{"formula": "Zn0.375Cd0.625Se/Cd0.1875Mg0.8125S0.4375Se0.5625 on InP(001)", "xc": "HSE06 with spin–orbit coupling", "conduction band step from Zn0.375Cd0.625Se to Cd0.1875Mg0.8125S0.4375Se0.5625 [eV]": 0.800, "valence band step from Cd0.1875Mg0.8125S0.4375Se0.5625 to Zn0.375Cd0.625Se [eV]": 0.834, "computed E_g(Zn0.375Cd0.625Se) [eV]": 1.62, "computed E_g(Cd0.1875Mg0.8125S0.4375Se0.5625) [eV]": 3.25}